Simulation summary

According to r²SCAN, the (001) surface of Sr2Pt4Ga3Al in P-4m2 (ending in Ga over 2 Pt and, on the other side, ending in Sr over Pt) has a mean surface energy of 1.07 J/m² and a mean tensile surface stress averaged over directions of 1.1 N/m.
At the r²SCAN level, NaHSO<sub>4</sub>·H<sub>2</sub>O(021) in Cc (Na termination above 2 O and, on the other side, H termination above O) shows a mean surface energy of 0.30 J/m² and a mean tensile surface stress averaged over directions of 0.5 N/m.